With PBEsol, we obtain for WMo$_4$Ge$_3$ in I4/mcm a unit-cell volume (32 atoms) of 476.6 Å³ and a volume per atom of 14.89 Å³. Calculations on BaSrRhGe in R3m with r2SCAN yield a unit-cell volume (hexagonal axes) of 422.4 Å³ and a number of atoms in the cell of 12. With r2SCAN, we obtain for monoclinic europia a unit cell volume (30 atoms) of 438.9 Å³. With LDA, we obtain for MgCd$_3$SeTe$_3$ in R3m a cell volume V (hexagonal axes) of 753.9 Å³, a number of formula units Z of 3 and a volume per atom of 31.41 Å³. With r2SCAN, we obtain for Fe$_4$Co$_3$Al$_{14}$ in P4/mnc a unit cell volume (42 atoms) of 574.1 Å³. With r²SCAN+rVV10, we obtain for Mn$_2$GeSe$_4$ in I-42m a unit cell volume (14 atoms) of 358.5 Å³. With r²SCAN+rVV10, we obtain for MgPtTe2Br2 in P3m1 a unit cell volume (6 atoms) of 168.1 Å³. With PBEsol, we obtain for AuTi$_5$N$_4$ in P6$_3$/mmc a unit cell volume of 215.6 Å³ and a number of formula units Z of 2. With PET-OMat-S (machine-learned potential), we obtain for NbCu7 in Fm-3m a volume of the unit cell (Z = 4) of 415.8 Å³ and a volume per atom of 12.99 Å³. Calculations on NS$_2$O in P-1 with PET-OMAD-S+D3(BJ) (machine-learned potential) yield a unit cell volume of 271.2 Å³ and a number of formula units Z of 4. With r2SCAN, we obtain for 4H diamond (C) in P63/mmc a cell volume of 45.28 Å³ and a number of atoms in the cell of 8. With LDA, we obtain for V$_3$W$_5$ in Im-3m a volume of the conventional unit cell (Z = 2) of 229.4 Å³ and a volume per atom of 14.34 Å³. Calculations on TiCoAg in I4mm with HSE06 yield a unit cell volume of 86.35 Å³ and a number of atoms in the cell of 6. With MS2, we obtain for Na$_2$NiF$_6$ in Fm-3m a unit cell volume of 421.9 Å³ and a number of formula units Z of 4. Calculations on MoTaN in P4/nmm with r²SCAN+rVV10+SOC yield a cell volume (Z = 2) of 75.40 Å³. Calculations on HfTiMoNi in P4mm with HSE06 yield a conventional cell volume (Z = 1) of 63.46 Å³. Calculations on disilicon dinitride oxide in Imm2 with PBE yield a volume of the unit cell (10 atoms) of 122.8 Å³. With r²SCAN+rVV10, we obtain for Ti$_4$Ni$_3$PtGe$_4$ in P-43m a volume of the unit cell of 185.3 Å³, a number of atoms in the cell of 12 and a volume per atom of 15.44 Å³. With r2SCAN, we obtain for Cs4MgTl4Sn8 in Immm a volume of the conventional unit cell of 1592 Å³ and a number of atoms in the cell of 34. Calculations on Ba$_2$Pd$_2$Ag in C2/m with HSE06 yield a cell volume of 273.8 Å³ and a number of formula units Z of 2. Calculations on Sc2BiSbSe6 in Cm with rVV10 yield a unit-cell volume of 535.6 Å³ and a number of atoms in the cell of 20. With r2SCAN, we obtain for Pd$_7$Sb in Fm-3m a cell volume of 496.6 Å³ and a number of atoms in the cell of 32. With r2SCAN, we obtain for MoCo$_3$Ni$_3$ in P4mm a unit cell volume of 315.3 Å³ and a number of atoms in the cell of 28. With HSE06, we obtain for Mg$_4$ZnSe$_5$ in Cmc2$_1$ a conventional cell volume of 1029 Å³ and a number of formula units Z of 4. Calculations on Zr3NbAl2N2 in P3m1 with PBEsol yield a unit cell volume (8 atoms) of 124.2 Å³. With PET-OMAD-S (machine-learned potential), we obtain for TiNbAl$_4$ in Amm2 a volume of the conventional unit cell of 191.5 Å³ and a number of formula units Z of 2. With PBEsol, we obtain for SrHfBi$_4$Sb$_2$ in P-4m2 a unit cell volume (Z = 1) of 225.9 Å³. With r2SCAN, we obtain for ScCo$_2$CP in Cmcm a unit cell volume (Z = 4) of 230.8 Å³ and a volume per atom of 11.54 Å³. With r2SCAN, we obtain for Sc4GeS2 in Cmcm a conventional cell volume (28 atoms) of 543.8 Å³. Calculations on C$_4$H$_9$PO$_4$Se in Pc with r²SCAN+D3(BJ) yield a unit cell volume (38 atoms) of 419.7 Å³ and a volume per atom of 11.05 Å³. Calculations on Bi$_2$Se$_2$IBr in Pm with optPBE-vdW yield a cell volume V of 214.1 Å³ and a number of atoms in the cell of 6. With PBE+D3, we obtain for InGa2As2Sb in P3m1 a conventional cell volume (6 atoms) of 165.0 Å³.